Simulation summary

At the HSE06+SOC level, palladous bromide (C2/c) shows an intrinsic Seebeck coefficient at 900 K with DOS scattering of -653 μV/K.

At the DFT (r2SCAN) level, HfRhGe (P-62m) shows a hafnium 5d occupation number per atom of 3.0, an occupied Hf 5d band center relative to the Fermi level of -2.94 eV, a rhodium 4d occupation number per atom of 8.3, an occupied Rh 4d band center relative to the Fermi level of -3.14 eV, a germanium 4s occupation number per atom of 1.3 and an occupied Ge 4s band center relative to the Fermi level of -9.89 eV.

According to r2SCAN+rVV10, monochlorogermane (Cmc2_1) has a modulus of rigidity of 4.2 GPa, a Young's modulus E of 10.8 GPa, a Poisson's coefficient ν of 0.30, a mass density of 2.37 g/cm^3, a bulk modulus (K) of 8.8 GPa and a universal anisotropic index of 0.64.

According to DFT (r2SCAN), ZnHg4SeTe4 (R3m) has an average volume per atom of 33 A^3/atom.

According to MACE-MPA-0 (machine-learned potential), ZnCuCoZr (F-43m) (remark: without LO-TO splitting) has an ω_max(Γ) of 199 cm^-1.

According to DFT (r2SCAN), Y2Pd2Ag3 (C2/m) has a hyperbolic bandwidth of 0.00 eV and an average interband ε₂ between 800 and 2500 nm of 30.

At the DFT (r2SCAN) level, V32N3 (P2/m) shows an average volume per atom of 13 A^3/atom.

According to r2SCAN+rVV10, Bi6AuPd (R-3) has a mass density of 11.6 g/cm^3.

At the DFT (r2SCAN) level, RhZrSc (Cmcm) shows a plasma energy of 3.96 eV, a v_F,rms of 4.10 ×10⁵ m/s, a ρ_0 × λ of 14.0 ×10⁻¹⁶ Ω m², a minimum plasma frequency of 2.56 eV, a highest plasma frequency ω_p in any direction of 5.01 eV and a ρ_0λ along the best axis of 9.03 ×10⁻¹⁶ Ω m².

At the DFT (r2SCAN) level, NiHoB4 (I4/mmm) shows a modulus of rigidity of 148 GPa, a Young's modulus E of 357 GPa, a Poisson's coefficient ν of 0.20, a mass density of 7.47 g/cm^3, a bulk modulus (K) of 200 GPa and a universal anisotropic index of 0.19.

According to DFT (r2SCAN), Zn2Sc5Te (I4/mcm) has a normalized volume derivative of the magnetic moment, (V/M)(dM/dV) of 0.43 and a bulk modulus (K) of 71.5 GPa.

According to r2SCAN+rVV10, CdTlRb2Br6 (P2_1/c) has a main component V_zz of the EFG tensor at Cd of 0.93 ×10²¹ V/m² and a η_Q(Cd) of 0.66.